DFT results

r2SCAN run on Zn2NiBa [Cmcm] finished: cell volume V = 344.3 Å³, number of atoms in the cell = 16
r2SCAN+U+rVV10 run on Na2Mn2(C2O4)3·2H2O [P21/c] finished: cell volume V = 640.6 Å³, number of atoms in the cell = 56
SCAN run on rutile HfO2 [P42/mnm] finished: cell volume V (6 atoms) = 73.62 Å³, volume per atom = 12.27 Å³
r2SCAN run on MoNbZrN5 [Cmc21] finished: cell volume V (Z = 4) = 423.0 Å³